Simulation summary

formula, space group, theory, result
NaTlCu2F8, I422, r2SCAN+U, closest Cu–F contact distance 1.90 angstrom; closest Tl–F contact distance 2.27 angstrom; closest Na–F contact distance 2.36 angstrom
CoPdSi4, R-3m, r2SCAN, closest Co–Si contact distance 2.25 angstrom; closest Pd–Si contact distance 2.45 angstrom
Ag4Au2Ga, Cmmm, r2SCAN, closest Au–Ga contact distance 2.62 angstrom; closest Ag–Ga contact distance 2.80 angstrom; closest Ag–Au contact distance 2.83 angstrom
Ni2HfSn, P63/mmc, r2SCAN, closest Ni–Sn contact distance 2.55 angstrom; closest Ni–Hf contact distance 2.75 angstrom
Cs2KYAs2, Ibam, r2SCAN+rVV10, closest Y–As contact distance 2.84 angstrom; closest K–As contact distance 3.32 angstrom; closest Cs–As contact distance 3.61 angstrom
Pd9AgBi2, P4/mmm, r2SCAN, closest Pd–Ag contact distance 2.81 angstrom; dNN(Pd–Pd) 2.81 angstrom; closest Pd–Bi contact distance 2.82 angstrom
Ti4CoNi3, Pmma, r2SCAN, closest Ti–Ni contact distance 2.52 angstrom; closest Ti–Co contact distance 2.58 angstrom
Ca3ThPu2N6, C2/m, r2SCAN, closest Pu–N contact distance 2.37 angstrom; closest Th–N contact distance 2.45 angstrom; closest Ca–N contact distance 2.52 angstrom